Simulation summary

| Crystal | Space group | Method | Remark | Result |
|---|---|---|---|---|
| L21 Co$_2$NbGa | - | r2SCAN meta-GGA | without LO-TO splitting | ω$_{max}$(Γ) 224 cm^-1 |
| Zr$_5$Si$_3$P | P6$_3$/mcm | r2SCAN meta-GGA | - | 450 nm reflectance 48 %; 550 nm reflectance 53 %; 633 nm reflectance 51 %; 650 nm reflectance 51 % |